According to r2SCAN meta-GGA, Cs$_2$InBiBr$_6$ (#225) (+1% biaxial strain in the (001) plane) has a hole mass (harmonic mean over directions) of 0.093 m_e, an energy relative to the unstrained cell of 0.922 meV/atom and a mean in-plane stress, positive in tension of 0.403 GPa. At the r2SCAN meta-GGA level, BaSbO3 (R-3) shows a distance to the next valence band of 2.14 eV. At the r2SCAN meta-GGA level, CsBa$_2$TlI$_6$ (#146) shows a volume of 55.5 Å³/atom. At the r2SCAN meta-GGA level, Sm$_3$(BO$_3$)S$_3$ (#2) (at 600 K) shows a lattice thermal conductivity (a) of 1.9 W/(m K), a lattice thermal conductivity (b) of 1.5 W/(m K) and a lattice thermal conductivity (c) of 1.7 W/(m K).